DFT (r2SCAN) run on CaLiSn (I4/mmm) finished: density = 3.523 g/cm³, mean distance to the nearest neighbour = 2.928 Å, lattice constant a = 4.690 Å, lattice constant c = 14.20 Å, mean distance from the Sn site to its 9 nearest neighbours = 3.083 Å
DFT (r2SCAN) run on double perovskite LiPr₂OsO₆ finished: density = 7.75 g/cm³, energy above competing phases = -50 meV/atom
r²SCAN+rVV10 run on amorphous As47Te31Se22 (remark: a learned potential made the glass) finished: density = 5.040 g/cm³, Young's modulus = 18.918 GPa, mean coordination = 2.487, mean bond length = 2.553 Å, formation energy = 0.062 eV/atom
DFT-PBEsol run on BaAg₂MnSe₄ (I222) finished: density = 6.172 g/cm³, mean distance to the nearest neighbour = 2.514 Å, lattice constant a = 6.342 Å, lattice constant b = 7.530 Å, lattice constant c = 8.157 Å, mean distance from the Se site to its 3 nearest neighbours = 2.571 Å
DFT (r2SCAN) run on Ba₆PtGeBi (P6̄) finished: density = 6.16 g/cm³, energy above competing phases = 109 meV/atom, cohesive energy = 3.37 eV/atom, states at Fermi level = 0.89 per eV per atom
DFT (r2SCAN) run on ZnBeSe2 (Pna21) finished: density = 4.88 g/cm³, energy above competing phases = 13 meV/atom, cohesive energy = 3.46 eV/atom
hybrid DFT (HSE06) run on K₂NaBi (F4̄3m) finished: density = 3.639 g/cm³, mean distance to the nearest neighbour = 3.582 Å, lattice constant a = 8.272 Å, mean distance from the Bi site to its 8 nearest neighbours = 3.582 Å
DFT (r2SCAN) run on ZrNi₂SiGe (I4mm), superlattice period 3 + 3 finished: density = 7.287 g/cm³, mean distance to the nearest neighbour = 2.403 Å, lattice constant a = 3.792 Å, lattice constant c = 29.41 Å, mean distance from Si to its 5 nearest neighbours = 2.267 Å, mean distance from Ge to its 5 nearest neighbours = 2.329 Å
DFT (r2SCAN) run on CaAu2Ge2 (I4/mmm) finished: density = 9.41 g/cm³; vs experiment: density 9.58 g/cm³ (ThCr2Si2 type, X-ray density, X-ray diffraction)
a learned potential run on a-Ge₃₆Si₉Te₂₈.₆Se₂₆.₄ finished: density = 4.670 g/cm³, number density = 32.693 atoms/nm³, mean coordination = 2.956
DFT-PBEsol run on Fe2PtMn3Ni2 (R3m) (remark: doubtful) finished: density = 10.89 g/cm³, mean distance to the nearest neighbour = 2.434 Å, lattice constant a = 2.525 Å, lattice constant c = 48.78 Å, mean distance from the Pt site to its 12 nearest neighbours = 2.595 Å
r²SCAN+U run on CaVP₂O₇ (P1̄) finished: density = 3.43 g/cm³, energy above competing phases = 0 meV/atom